Simulation summary

When EuAu2 (Imma) is calculated with r2SCAN+U, the T_ord (mean field) is 31 K, the T_CW is 31 K and the spin-wave bandwidth is 4.7 meV. We ran DFT (r2SCAN) on BaSr2MnS4 (Cmcm) and found that its T_ord (mean field) is 176 K, its T_CW is -197 K and its spin-wave bandwidth is 19 meV. We ran DFT (r2SCAN) on CsOsTaO6 (Imma) and found that its T_ord (mean field) is 223 K, its T_CW is 223 K and its spin-wave bandwidth is 125 meV. We ran DFT (r2SCAN) on Sc2Ga (P63/mmc) and found that its T_ord (mean field) is 265 K, its T_CW is 265 K and its spin-wave bandwidth is 290 meV. We ran DFT (r2SCAN) on Ti4NbMn5 (P4/mmm) and found that its T_ord (mean field) is 989 K and its T_CW is 956 K. When C22H12MnO8 (P-1) is calculated with r2SCAN+rVV10, the T_ord (mean field) is 27 K, the T_CW is -27 K, the spin-wave bandwidth is 2.8 meV and the fastest spin-wave speed is 1.9 km s⁻¹. We ran DFT (r2SCAN) on MgCoIrGa (F-43m) and found that its T_ord (mean field) is 624 K, its T_CW is -490 K and its spin-wave bandwidth is 354 meV. When Cs3Mn2O4 (P21/c) is calculated with DFT (r2SCAN), the T_ord (mean field) is 502 K and the T_CW is -496 K.